Simulation summary

compound; symmetry; case; functional; remark; result
Ag2CrF6; P-1, triclinic; -; r²SCAN+U; -; "Ag 4d partial density of states at the Fermi level per eV per Ag atom 0.17; Cr 3d partial density of states at the Fermi level per eV per Cr atom 0.21; F 2p partial density of states at the Fermi level per eV per F atom 0.030"
Ta2AlC; R3m, rhombohedral; -; DFT (r2SCAN); -; "free-carrier plasma energy without interband screening 5.05 eV; minimum Drude plasma frequency over polarization directions 2.39 eV; energy of the lowest-lying plasmon 21.04 eV; opaque-surface solar absorptance α_sol 47 %; T_lum (film thickness 10 nm) 25 %; spectral width of the indefinite-permittivity range 0.00 eV"
Al6N5As; P31m; -; DFT-PBEsol; without LO-TO splitting; highest-frequency Γ mode without LO–TO splitting 712 cm-1
rutile SnO2; P42/mnm; Ta substituting for Sn, 1 in 8; hybrid DFT (HSE06); -; substitution energy E_sub -2.73 eV
MnAlCl6; C2, monoclinic; -; r²SCAN+U+rVV10; -; mean atomic volume 22.7 Å^3/atom
La3Ir3O11; Pn-3, cubic; -; hybrid DFT (HSE06); -; "largest magnitude of the magnetisation integrated over one Ir-centred atomic sphere 0.62 μ_B; largest magnitude of the magnetisation integrated over one O-centred atomic sphere 0.24 μ_B"
CaMg2Cu9; R-3m; -; DFT (r2SCAN); -; "free-carrier plasma energy without interband screening 5.60 eV; minimum Drude plasma frequency over polarization directions 4.88 eV; energy of the lowest-lying plasmon 8.83 eV; −ε_1/ε_2 at 633 nm 1.6; opaque-surface solar absorptance α_sol 21 %; T_lum (film thickness 10 nm) 38 %"
Re0.75Ti0.25; P6_3/mmc, hexagonal; random alloy; DFT (r2SCAN); The cell didn't keep the structure that is given, since the atoms of one kind of site moved 0.42 Å together, its atoms lie 0.39 Å (rms) from their sites and it was strained by 11%, so its values are those of a distorted form; "mean length of the titanium–titanium bonds in this structure 2.87 angstrom; average length of the titanium–rhenium bonds in this structure 2.81 angstrom; mean length of the rhenium–rhenium bonds in this structure 2.83 angstrom"
Ga4NbO8(10-1) surface; C2/m, monoclinic; O termination above Ga, O and Ga, from the bulk band edges; hybrid DFT (HSE06); -; surface electron affinity χ 3.36 eV
Pd2Au3; Cmcm; -; DFT (r2SCAN); -; "free-carrier plasma energy without interband screening 5.17 eV; minimum Drude plasma frequency over polarization directions 4.94 eV; −ε_1/ε_2 at 633 nm 0.37; opaque-surface solar absorptance α_sol 36 %; T_lum (film thickness 10 nm) 27 %; spectral width of the indefinite-permittivity range 0.00 eV"
CaRhP; P6_3/mmc, hexagonal; -; DFT-PBEsol; -; lowest zone-centre optic mode frequency (negative when imaginary) 75.07 cm-1
Sc4Ti2C3S3; C2/c, monoclinic; -; DFT (r2SCAN); -; maximum ρλ over the transport axes 432 ×10⁻¹⁶ Ω m²
Co4Cu5Ni; P2/m, monoclinic; uniaxial [100] strain of +1.6%, laterally clamped; EV93; -; calculated VBM–CBM gap 0.00 eV
Ta3B2As; P63/mmc; -; DFT (r2SCAN); -; "average Bader volume of Ta 12.8 Å³; average Bader volume of B 12.4 Å³; average Bader volume of As 19.8 Å³"
RbMnCl3·2H2O; P-1; -; r²SCAN+U; -; "Rb 4p orbital occupancy per atom 6.0; rubidium 4p band centre (filled states only, valence band top at zero) -9.38 eV; Mn 3d orbital occupancy per atom 5.2; manganese 3d band centre (filled states only, valence band top at zero) -2.36 eV; O 2p orbital occupancy per atom 5.1; oxygen 2p band centre (filled states only, valence band top at zero) -5.12 eV"
Nb3Co4B7; Cmcm, orthorhombic; -; DFT (r2SCAN); -; Weiss temperature θ_W 80 K